Simulation summary

At the r2SCAN level, the (10$\bar{1}$0) surface of uranium germanide U$_{5}$Ge$_{4}$ (No. 193) (remark: on (10−10), next to U) shows a r²SCAN barrier height ΔE‡ for dissociating adsorbed CH$_{4}$ of 0.85 eV, a r²SCAN barrier height E$_{b}$ for dissociative chemisorption of gaseous CH$_{4}$ of 0.67 eV, a r²SCAN co-adsorption energy of adjacent CH$_{4}$ fragments of -0.07 eV and a r2SCAN saddle-point energy for CH$_{4}$ dissociation of 0.67 eV.